DFT results

We ran r²SCAN on Ta2Ru3 in I4/mmm and found that its λ_dip (reflectance) is 470 nm and its reflectance at the dip minimum is 53 %.

We ran r2SCAN+U on WO₂ (tungsten dioxide) in No. 136 and found that its λ_dip (reflectance) is 410 nm and its reflectance at the dip minimum is 9 %.

When LaNi2Sb2 in P4/nmm is calculated with r²SCAN, the λ_dip (reflectance) is 390 nm and the reflectance at the dip minimum is 39 %.

When TaRh₂Cu in No. 225 is calculated with r²SCAN, the λ_dip (reflectance) is 620 nm and the reflectance at the dip minimum is 39 %.